Simulation summary

compound & space group & case & functional & remark & result \\
\hline
rhombohedral RhSb$_{3}$S$_{8}$ & R-3m, rhombohedral & at T = 300 K & r2SCAN+rVV10 & - & median v$_{g}$ (heat carriers, highest-κ direction) 2.2 km s⁻¹; median τ of heat-carrying phonons along the κ$_{max}$ direction 12 ps \\
hexagonal Rb$_{3}$EuSi$_{2}$O$_{7}$ & P6$_{3}$/mmc, hexagonal & - & r2SCAN shifted to the HSE06 gap & - & E$_{onset}$ (direct absorption, α = 1/μm) 3.26 eV; calculated energy difference ΔE (absorption onset minus band gap) 0.01 eV; E$_{onset}$ (direct absorption, α = 10/μm) 8.39 eV; direct optical absorption coefficient α at λ = 589 nm 0.00 per μm; ideal solar conversion efficiency of a 0.5 micron thick PV cell without phonon-assisted absorption 2.3 % \\
La6RuZn5 & Immm & - & r2SCAN meta-GGA & - & orbital-resolved DOS at E$_{F}$ for La 5d (eV⁻¹ per La atom) 0.94; orbital-resolved DOS at E$_{F}$ for La 4f (eV⁻¹ per La atom) 0.13; orbital-resolved DOS at E$_{F}$ for Ru 4d (eV⁻¹ per Ru atom) 0.42; orbital-resolved DOS at E$_{F}$ for Zn 3d (eV⁻¹ per Zn atom) 0.013 \\
Li2Mg2(SO4)3 & Pbcn & Zn on Li's site & r2SCAN with HSE06 band edges & further charges may be stable & emission FWHM at 300 K for hole capture in charge state -1 0.79 eV \\
monoclinic Y$_{8}$CuAl$_{2}$ & C2/m, monoclinic & - & r2SCAN meta-GGA & - & T$_{CW}$ 38 K \\
tetragonal Y$_{3}$ScCu$_{4}$ & P4/mmm, tetragonal & - & r2SCAN meta-GGA & - & Re ε$_{r}$ at 633 nm wavelength -2.8; optical dielectric constant (imaginary part, 633 nm) 6.2 \\
cubic CaPdAg$_{4}$ & F-43m, cubic & (111) biaxial strain, ε = +1% & HSE06 hybrid DFT & - & calculated bandgap energy 0.00 eV \\
tetragonal RuNbO$_{4}$ & I4$_{1}$md, tetragonal & - & HSE06 hybrid DFT & - & electron effective mass 1.00 m₀ \\